| compound | space group | functional | result |
|---|---|---|---|
| IrHgF$_{6}$ | R$\bar{3}$, rhombohedral | r²SCAN | volume of the unit cell (hexagonal axes, Z = 3) 342.9 Å³ |
| TiAs$_{2}$O$_{6}$Cl$_{2}$ | P$\bar{3}$, trigonal | HSE06+D3 | volume of the unit cell 219.9 Å³; number of atoms in the cell 11; volume per atom 19.99 Å³ |
| beta-Cr2N | P-31m | GGA-PBEsol | volume of the unit cell (9 atoms) 84.05 Å³; volume per atom 9.338 Å³ |
| CoMn | P$\bar{6}$m2, hexagonal | GGA-PBEsol | volume of the unit cell (2 atoms) 20.02 Å³ |
| RhPuH$_{5}$ | Immm, orthorhombic | r²SCAN | volume of the unit cell 126.6 Å³; number of atoms in the cell 14 |
| MnPt8 | I4/mmm | r²SCAN | volume of the unit cell 272.5 Å³; number of atoms in the cell 18 |
| Sn$_{2}$CdBeSbAs$_{3}$ | Cm, monoclinic | MACE-MPA-0 (machine-learned potential) | volume of the unit cell (16 atoms) 433.6 Å³ |
| Fe$_{2}$Na$_{3}$F$_{7}$ | I4/mmm, tetragonal | PBE+U | volume of the unit cell (Z = 2) 339.1 Å³; volume per atom 14.13 Å³ |
| Cs$_{2}$SbF$_{6}$ | Fm$\bar{3}$m, cubic | mBEEF | volume of the unit cell (Z = 4) 819.0 Å³ |
| MoNbN$_{2}$ | P$\bar{3}$m1, trigonal | MACE-MPA-0 (machine-learned potential) | volume of the unit cell 41.83 Å³; number of atoms in the cell 4 |
| MoLa$_{2}$O$_{6}$ | Ccce, orthorhombic | GGA-PBEsol | volume of the unit cell (Z = 4) 526.2 Å³ |
| V$_{4}$La$_{11}$O$_{26}$ | P$\bar{1}$, triclinic | r2SCAN+U | volume of the unit cell 657.2 Å³; number of formula units Z 1; volume per atom 16.03 Å³ |
| Zn$_{2}$RuLa$_{3}$ | P4/mmm, tetragonal | SevenNet-l3i5 (machine-learned potential) | volume of the unit cell (6 atoms) 150.8 Å³ |
| Zr$_{3}$ThTe | I4/mmm, tetragonal | r2SCAN+rVV10 | volume of the unit cell 507.8 Å³; number of formula units Z 4; volume per atom 25.39 Å³ |
| Zn2MoO4 | C2/c | GGA-PBEsol | volume of the unit cell (Z = 4) 367.6 Å³ |
| TaErC$_{2}$ | R$\bar{3}$m, rhombohedral | r²SCAN | volume of the unit cell (hexagonal axes, 12 atoms) 154.2 Å³ |
| AcRaS$_{2}$ | R$\bar{3}$m, rhombohedral | GGA-PBEsol | volume of the unit cell (hexagonal axes) 364.2 Å³; number of formula units Z 3; volume per atom 30.35 Å³ |
| AlIn$_{3}$P$_{4}$ | Amm2, orthorhombic | PET-OMat-S+D3(BJ) (machine-learned potential) | volume of the unit cell 385.5 Å³; number of formula units Z 2; volume per atom 24.10 Å³ |
| AuSmAs$_{2}$ | Pnma, orthorhombic | r²SCAN | volume of the unit cell (16 atoms) 342.1 Å³; volume per atom 21.38 Å³ |
| Heusler SnTiRu$_{2}$ | - | rVV10 | volume of the unit cell 254.4 Å³; number of formula units Z 4; volume per atom 15.90 Å³ |
| La2ZrScBiSb | Imm2 | HSE06 | volume of the unit cell (Z = 2) 348.3 Å³; volume per atom 29.03 Å³ |
| ScIn2N3 | Cmc21 | r²SCAN | volume of the unit cell 363.8 Å³; number of atoms in the cell 24 |
| Al$_{3}$Ir$_{3}$TiHf$_{2}$Mg$_{3}$ | Imm2, orthorhombic | MACE-MPA-0 (machine-learned potential) | volume of the unit cell 388.4 Å³; number of formula units Z 2 |
| Ni$_{4}$Ca$_{2}$B$_{4}$ON | Cmmm, orthorhombic | BEEF-vdW | volume of the unit cell (24 atoms) 259.2 Å³ |
| AlSrSiH | P3m1, trigonal | r2SCAN+rVV10 | volume of the unit cell (Z = 1) 75.80 Å³ |
| Al2TiO5 | Pnma | r²SCAN | volume of the unit cell (32 atoms) 326.1 Å³ |
| IrRuBaAs$_{2}$ | I$\bar{4}$m2, tetragonal | LDA | volume of the unit cell 205.6 Å³; number of atoms in the cell 10; volume per atom 20.56 Å³ |
| Zr$_{2}$BaSrO$_{6}$ | Pmm2, orthorhombic | GGA-PBEsol | volume of the unit cell 144.4 Å³; number of formula units Z 1; volume per atom 14.44 Å³ |
| Ga$_{6}$CuRhBa$_{2}$ | R$\bar{3}$m, rhombohedral | r²SCAN | volume of the unit cell (hexagonal axes) 659.7 Å³; number of atoms in the cell 30; volume per atom 21.99 Å³ |
| SrIrAuGa2 | P4/nmm | r²SCAN | volume of the unit cell 202.4 Å³; number of atoms in the cell 10 |
| TaTiO4 | Cmmm | GGA-PBE | volume of the unit cell 137.5 Å³; number of atoms in the cell 12; volume per atom 11.46 Å³ |
| Pt2NiAl | P4/mmm | r²SCAN | volume of the unit cell 54.16 Å³; number of formula units Z 1 |